We ran r2SCAN+rVV10 on 3R-zirconium(II) chloride (ZrCl2) (R3m, No. 160) and found that its heat capacity at 50 K and constant volume is 11.1 J/(mol K), its heat capacity at 100 K and constant volume is 36.3 J/(mol K), its heat capacity at 200 K and constant volume is 60.6 J/(mol K), its heat capacity at 298 K and constant volume is 67.8 J/(mol K), its heat capacity at 600 K and constant volume is 72.9 J/(mol K) and its heat capacity at 1000 K and constant volume is 74.1 J/(mol K). In the lab, it shows a heat capacity of 72.6 J/(mol K) (trigonal, 298 K). When PdAg2Bi (F-43m) is calculated with r²SCAN, the energy above hull (E$_{hull}$) is 118 meV/atom, the E$_{coh}$ is 3.06 eV/atom, the density of states at the Fermi level is 0.26 per eV per atom, the band value of the electronic specific heat coefficient is 2.44 mJ/(mol K²), the density ρ is 11.43 g cm⁻³ and the formation energy with SOC is 0.013 eV/atom. We ran GGA-PBEsol on InSe$_{2}$Y (R-3m, No. 166) and found that its absolute entropy at 298.15 K is 175.48 J/(mol K). We ran PBEsol+DMFT on La$_{2}$NiS$_{4}$ (Fmmm, No. 69) and found that its electronic specific heat coefficient C$_{el}$/T is 16.317 mJ/(mol K²). When Al$_{4}$HfV$_{2}$ (I4/mmm, No. 139) is calculated with r²SCAN, the energy above hull (E$_{hull}$) is 0.0 meV/atom, the E$_{coh}$ is 4.72 eV/atom, the density of states at the Fermi level is 0.25 per eV per atom, the band value of the electronic specific heat coefficient is 4.20 mJ/(mol K²), the density ρ is 5.83 g cm⁻³ and the formation energy with SOC is -0.425 eV/atom. When DyMn$_{2}$ (Cmcm, No. 63) is calculated with r²SCAN, the energy above hull (E$_{hull}$) is 12 meV/atom, the density of states at the Fermi level is 0.80 per eV per atom, the band value of the electronic specific heat coefficient is 5.67 mJ/(mol K²), the density ρ is 7.77 g cm⁻³ and the total mag. moment w/o 4f contribution is 0.03 μB per formula unit. We ran r2SCAN+rVV10 on La$_{4}$Se$_{3}$Sn (I4/mmm, No. 139) and found that its energy above hull (E$_{hull}$) is 0.0 meV/atom, its E$_{coh}$ is 5.52 eV/atom, its density of states at the Fermi level is 0.41 per eV per atom, its band value of the electronic specific heat coefficient is 7.84 mJ/(mol K²), its density ρ is 6.30 g cm⁻³ and its formation energy with SOC is -1.959 eV/atom. We ran r2SCAN, harmonic, at constant volume on ScPd2In4 (P4/mmm) (element: Pd, at: M) and found that its C$_{V}$(298 K) from r2SCAN harmonic phonons is 168.7 J/(mol K). We ran r²SCAN on Al$_{4}$AuCa$_{2}$Zn$_{3}$ (P-4m2, No. 115) and found that its energy above hull (E$_{hull}$) is 54 meV/atom, its E$_{coh}$ is 3.02 eV/atom, its density of states at the Fermi level is 0.35 per eV per atom, its band value of the electronic specific heat coefficient is 8.2 mJ/(mol K²), its density ρ is 4.98 g cm⁻³ and its formation energy with SOC is -0.389 eV/atom. When BaGa$_{2}$Pd$_{2}$ (C2/c, No. 15) is calculated with r²SCAN, the energy above hull (E$_{hull}$) is 15 meV/atom, the E$_{coh}$ is 3.91 eV/atom, the density of states at the Fermi level is 0.41 per eV per atom, the band value of the electronic specific heat coefficient is 4.85 mJ/(mol K²) and the density ρ is 7.29 g cm⁻³. When TlV$_{2}$ (I4/mmm, No. 139) is calculated with PBEsol+DMFT, the electronic specific heat coefficient C$_{el}$/T is 6.843 mJ/(mol K²). We ran PBEsol+DMFT on FeZnZr$_{2}$ (P4/mmm, No. 123) and found that its electronic specific heat coefficient C$_{el}$/T is 15.932 mJ/(mol K²). When HgMnO$_{4}$Pb (Imma, No. 74) is calculated with r2SCAN+U, the energy above hull (E$_{hull}$) is 169 meV/atom, the density of states at the Fermi level is 0.10 per eV per atom, the band value of the electronic specific heat coefficient is 1.61 mJ/(mol K²), the density ρ is 8.73 g cm⁻³ and the formation energy with SOC is -1.144 eV/atom. We ran PBEsol+DMFT on Sc4MoAl3 (Fmmm) and found that its electronic specific heat coefficient C$_{el}$/T is 7.648 mJ/(mol K²). When Fe$_{4}$Ni (I4/m, No. 87) is calculated with r²SCAN, the energy above hull (E$_{hull}$) is 11 meV/atom, the E$_{coh}$ is 4.71 eV/atom, the density of states at the Fermi level is 0.62 per eV per atom, the band value of the electronic specific heat coefficient is 7.35 mJ/(mol K²) and the density ρ is 8.07 g cm⁻³. We ran r²SCAN on La3Co3Ga (Cmcm) and found that its energy above hull (E$_{hull}$) is 87 meV/atom, its E$_{coh}$ is 4.27 eV/atom, its density of states at the Fermi level is 0.61 per eV per atom, its band value of the electronic specific heat coefficient is 10.15 mJ/(mol K²) and its density ρ is 7.19 g cm⁻³. When AgFe$_{2}$Pd$_{6}$ (C2/m, No. 12) is calculated with r²SCAN, the energy above hull (E$_{hull}$) is 24 meV/atom, the E$_{coh}$ is 4.21 eV/atom, the density of states at the Fermi level is 0.55 per eV per atom, the band value of the electronic specific heat coefficient is 11.79 mJ/(mol K²) and the density ρ is 10.76 g cm⁻³. When Ba2Rh4SnSb3 (P-4m2) is calculated with r²SCAN, the energy above hull (E$_{hull}$) is 31 meV/atom, the E$_{coh}$ is 4.43 eV/atom, the density of states at the Fermi level is 0.60 per eV per atom, the band value of the electronic specific heat coefficient is 14.2 mJ/(mol K²), the density ρ is 8.39 g cm⁻³ and the formation energy with SOC is -0.749 eV/atom. We ran PBEsol+DMFT on Cr$_{3}$Pt$_{2}$W$_{3}$ (R32, No. 155) and found that its electronic specific heat coefficient C$_{el}$/T is 43.296 mJ/(mol K²). When La$_{2}$Ni$_{3}$PdSb$_{4}$ (P-4m2, No. 115) is calculated with r²SCAN, the energy above hull (E$_{hull}$) is 11 meV/atom, the E$_{coh}$ is 4.41 eV/atom, the density of states at the Fermi level is 0.39 per eV per atom, the band value of the electronic specific heat coefficient is 9.1 mJ/(mol K²), the density ρ is 8.33 g cm⁻³ and the formation energy with SOC is -0.796 eV/atom. When HfNTi (Cmmm, No. 65) is calculated with PBEsol+DMFT, the electronic specific heat coefficient C$_{el}$/T is 3.840 mJ/(mol K²). We ran r²SCAN on chalcopyrite MgSiAs2 (I-42d) and found that its heat capacity at 50 K and constant volume is 22.4 J/(mol K), its heat capacity at 100 K and constant volume is 48.8 J/(mol K), its heat capacity at 200 K and constant volume is 78.0 J/(mol K), its heat capacity at 298 K and constant volume is 88.4 J/(mol K), its heat capacity at 600 K and constant volume is 96.8 J/(mol K) and its heat capacity at 1000 K and constant volume is 98.8 J/(mol K). We ran r²SCAN on CaF2-type nickel disilicide (NiSi2) and found that its orientation-averaged linear thermal expansion coefficient α$_{L}$(300 K) is 9.894 ppm/K, its Grüneisen parameter at 300 K is 1.732, its heat capacity C$_{p}$ at 300 K is 65.28 J/(mol K) and its absolute entropy at 298.15 K is 62.67 J/(mol K). When it is measured, the linear thermal expansion coefficient is 12.06 10⁻⁶/K and the standard entropy is 65.3 J/(mol K) (298 K). We ran r²SCAN on Cr$_{3}$VW$_{2}$ (P4/mmm, No. 123) and found that its energy above hull (E$_{hull}$) is 132 meV/atom, its E$_{coh}$ is 5.09 eV/atom, its density of states at the Fermi level is 0.36 per eV per atom, its band value of the electronic specific heat coefficient is 5.10 mJ/(mol K²), its density ρ is 11.93 g cm⁻³ and its formation energy with SOC is 0.090 eV/atom.